With DFT-LDA, we obtain for WVP₂ (space group Pmc2₁) a calculated energy gap of 0.00 eV.

With r²SCAN shifted to the HSE06 gap, we obtain for Bi₂O₂S (space group P3̄m1) a refractive index perpendicular to the c axis at 589 nm of 3.30 and an index of refraction for c-polarized light (589 nm) of 3.34.

With DFT (r2SCAN), we obtain for γ-MoC a DOS within ~0.2 eV of EF of 0.196 states/eV per atom and a mean Fermi speed of 5.859 10⁵ m/s.

Calculations on Cu2MgSiSe4 (space group I-42m) with r²SCAN shifted to the HSE06 gap yield a calculated absorption onset energy minus bandgap of 0.07 eV, an optical absorption edge at 10 μm⁻¹ (direct transitions only) of 2.99 eV, a direct contribution to the absorption coefficient at 589 nm of 1.2 per μm and a theoretical maximum power conversion efficiency of a 0.5 μm thick solar cell from direct absorption of 19.9 %.

With r²SCAN+U, we obtain for HfNiO₃ (space group R3c) a calculated smallest direct band-gap energy Eg,dir of 4.09 eV and a calculated band gap including spin-orbit coupling of 4.00 eV.

Calculations on AlZnCu (space group Imm2) with DFT (r2SCAN) yield a distance between the nearest zinc and aluminum atoms of 2.55 Å and a distance between the nearest copper and zinc atoms of 2.61 Å.

Calculations on an interstitial H atom (Hᵢ) in Y₂SrO₄ (space group Fd3̄m) with r²SCAN with HSE06 band edges yield a transition level ε(1+/1-) measured from the VBM of 3.67 eV and a transition level ε(1+/1-) measured down from the CBM of 1.61 eV.

Calculations on Rh₃YB₂ (space group P6/mmm) with DFT (r2SCAN) yield an elastic tensor component C11 of 401 GPa, an elastic tensor component C12 of 115 GPa, an elastic tensor component C13 of 171 GPa, an elastic tensor component C33 of 316 GPa and an elastic tensor component C44 of 108 GPa.

Calculations on Ir₂ScO₆ (space group P3̄1m) with DFT (r2SCAN) yield a μ0M of 0.00 T, a Fermi-level spin polarization magnitude of 0.00 % and a ferromagnetic stabilization energy relative to the lowest competing magnetic order of -15 meV per magnetic atom.

With r²SCAN+rVV10, we obtain for Al₂BiO₅ (space group P2₁/m) a formation enthalpy of -2.49 eV atom⁻¹.

Calculations on Ti₆Na₂O₁₃ (space group C2/m) with DFT (PBE) yield a calculated energy gap of 3.01 eV. Experimentally, Ti6Na2O13 (C2/m) has a band gap of 3.5 eV (powder).

Calculations on Cs3YF7 (space group Cm) with DFT (r2SCAN) yield a μ0M of 0.047 T.

Calculations on Cs2LiTaSe4 (space group Fddd) with r²SCAN+rVV10 yield a Se-site Vzz of 1.21 ×10²¹ V/m² and a ηQ(Se) of 0.88.

Calculations on Ag₂CsCl₃ (space group Immm) with r²SCAN+rVV10 yield a shear modulus of 9 GPa and a Young's modulus of 23 GPa.

With DFT (r2SCAN), we obtain for In₃AgSc₁₂ (space group P4/mmm) a formation enthalpy of -0.28 eV atom⁻¹.

Calculations on C₁₂H₁₀O₂ (space group P2₁/c) with r²SCAN + SOC yield a band gap Eg including spin-orbit coupling (r2SCAN) of 2.55 eV.

With DFT (r2SCAN), we obtain for Al₉Pd₂Ba₃ (space group Immm) an elastic tensor component C44 of 28.8 GPa, an elastic tensor component C55 of 51.5 GPa and an elastic tensor component C66 of 34.9 GPa.

Calculations on SnNbHfB (space group P3̄m1) with DFT (r2SCAN) yield an electronic density of states N(EF) with SO coupling of 0.45 per eV per atom.

With DFT (r2SCAN), we obtain for Feᵢ migration in zircon-type HfSiO₄ (charge state 0, unpaired electrons: 2) (remark: this method missed its lab check) an activation energy for migration along [0 0 1] of 0.43 eV.

With HSE06 + SOC, we obtain for holes in Ca2MgBi2 (space group Cmc21) a S at carrier concentration 1e+19 cm⁻³ and T = 900 K of 129 μV K⁻¹ and a S at carrier concentration 1e+20 cm⁻³ and T = 900 K of 128 μV K⁻¹.

With DFT (r2SCAN), we obtain for PdTi₆Ge (space group Pm3̄) a 4p-projected electron count per Ge site in the occupied bands of 3.3 and a centroid of the occupied Ge 4p PDOS (EF = 0) of -3.23 eV.

Calculations on C11H14Cl2F4N2OOs (space group P-1) with r²SCAN+rVV10 yield an average Bader charge of F of -0.68 e.

Calculations on Mn₅MgS₈ (space group I4̄m2) with DFT (r2SCAN) yield a formation enthalpy of -1.01 eV atom⁻¹.

With r²SCAN+rVV10, we obtain for C8H18N4O4 (space group P21/c) an average atomic basin volume of carbon from Bader analysis of 8.2 Å3, an average atomic basin volume of hydrogen from Bader analysis of 6.0 Å3, an average atomic basin volume of oxygen from Bader analysis of 13.7 Å3 and an average atomic basin volume of nitrogen from Bader analysis of 9.5 Å3.

Calculations on C replacing N (CN) in Ga₂MgGeN₄ (space group I4̄2m) with r²SCAN with HSE06 band edges yield a no. of unpaired e⁻ (charge +1) of 0.00, a no. of unpaired e⁻ (charge 0) of 1 and a no. of unpaired e⁻ (charge -1) of 0.00.

With r²SCAN+rVV10, we obtain for Cu2MgSnS4 (space group Pm) a density ρ of 4.50 g/cm^3, a signed distance to the hull of all other phases (positive above) of 76 meV per atom and an energy of cohesion of 3.92 eV atom⁻¹.

With DFT (r2SCAN), we obtain for Sr₃Ge₃Si (space group C2/m) an interband contribution to ε2 at 3 eV of 15 and an interband contribution to ε2 at 5 eV of 6.9.

With DFT (r2SCAN), we obtain for SnZn₃Ir₂Ca₂ (space group Cm) a shear modulus of 26.1 GPa, a Young's modulus of 68.6 GPa, a Poisson ratio of 0.31, a density ρ of 8.08 g/cm^3, a B of 58.4 GPa and a universal anisotropy index (5G_V/GR + KV/KR − 6) of 1.2.

With r²SCAN+rVV10 with HSE06 band edges, we obtain for P42/mnm V8N(100) on P4/nmm NdOCl(001) (remark: this method failed a lab check: a barrier's change between two metals on one substrate; 4f levels left out) an n-type SBH of 1.61 eV and a p-type SBH of 4.33 eV.

With r²SCAN+rVV10 with HSE06 band edges, we obtain for a P-on-Cd antisite defect (PCd) in SnCdP₂ chalcopyrite (optimal growth conditions for forming the defect) an energy of formation for net charge +3 with the electron chemical potential at the VBM of 1.03 eV, an energy of formation for net charge +2 with the electron chemical potential at the VBM of 1.08 eV, an energy of formation for net charge +1 with the electron chemical potential at the VBM of 1.35 eV, an energy of formation for net charge 0 with the electron chemical potential at the VBM of 2.37 eV and an energy of formation for net charge -1 with the electron chemical potential at the VBM of 3.52 eV.

Calculations on VAlO₃ (space group P2₁/m) (600 K) with r²SCAN+U yield a 100 × F_cubic/F_harmonic at classical thermal displacements of 19, a 4ph percentage of the scattering rate of heat-carrying modes of 5 and a percentage contribution of tunneling to thermal conductivity of 6.

With DFT (r2SCAN), we obtain for Cr₁₂Ga₂Zn₃S₂₄ (space group I4̄m2) a net magnetic moment μ of 0.29 μB/atom.